{"compound": "nickel monosilicide (001) (Pnma) grown on AlInP2(100) (P-4m2) [zincblende (110)]", "method": "r²SCAN+rVV10", "shortest interfacial contact distance [Å]": 2.21, "interface dipole [eV]": -0.545}